Within r²SCAN, Sc4TcTl3 (space group P4/mmm) is found to have a unscreened plasma energy of free electrons of 3.88 eV, a least unscreened plasma energy over polarisations of 2.78 eV, a lowest plasmon of 11.78 eV, a sunlight absorbed by an opaque piece of 45 %, a daylight through a 10 nm film of 19 % and a width of hyperbolic range of 0.00 eV.

CaLaRh₅As₂ (space group P4/mmm) was studied in r²SCAN, where its unscreened plasma energy of free electrons equals 3.80 eV, its least unscreened plasma energy over polarisations equals 3.50 eV, its lowest plasmon equals 12.10 eV, its plasmonic quality −ε1/ε2 at 633 nm equals 0.39, its sunlight absorbed by an opaque piece equals 40 % and its daylight through a 10 nm film equals 28 %.

Within r²SCAN, Y₃Ni₂Ge₇ (space group Cmmm) is found to have a unscreened plasma energy of free electrons of 4.03 eV, a least unscreened plasma energy over polarisations of 2.84 eV, a lowest plasmon of 16.18 eV, a plasmonic quality −ε1/ε2 at 633 nm of 0.32, a sunlight absorbed by an opaque piece of 37 % and a daylight through a 10 nm film of 21 %.

Within r²SCAN, Mg₃Cu₂ (space group P4/mbm) is found to have a unscreened plasma energy of free electrons of 6.28 eV, a least unscreened plasma energy over polarisations of 6.13 eV, a lowest plasmon of 11.41 eV, a plasmonic quality −ε1/ε2 at 633 nm of 2.3, a sunlight absorbed by an opaque piece of 15 % and a daylight through a 10 nm film of 25 %.

Within r²SCAN, Mg2NbRh2 (space group Cmmm) is found to have a unscreened plasma energy of free electrons of 4.69 eV, a least unscreened plasma energy over polarisations of 4.23 eV, a lowest plasmon of 9.79 eV, a plasmonic quality −ε1/ε2 at 633 nm of 0.25, a sunlight absorbed by an opaque piece of 38 % and a daylight through a 10 nm film of 21 %.

La₃Ru₈B₆ (space group Fmmm) was studied in r²SCAN, where its unscreened plasma energy of free electrons equals 2.98 eV, its least unscreened plasma energy over polarisations equals 2.62 eV, its lowest plasmon equals 12.76 eV, its sunlight absorbed by an opaque piece equals 43 %, its daylight through a 10 nm film equals 32 % and its width of hyperbolic range equals 0.00 eV.

Within r²SCAN, C14 MgCo2 (space group P63/mmc) is found to have a unscreened plasma energy of free electrons of 6.02 eV, a lowest plasmon of 13.02 eV, a plasmonic quality −ε1/ε2 at 633 nm of 0.54, a sunlight absorbed by an opaque piece of 29 %, a daylight through a 10 nm film of 24 % and a width of hyperbolic range of 0.00 eV.

Ni2CuZn (space group P4/mmm) was studied in r²SCAN, where its unscreened plasma energy of free electrons equals 4.63 eV, its lowest plasmon equals 14.31 eV, its plasmonic quality −ε1/ε2 at 633 nm equals 0.39, its sunlight absorbed by an opaque piece equals 37 %, its daylight through a 10 nm film equals 27 % and its width of hyperbolic range equals 0.00 eV.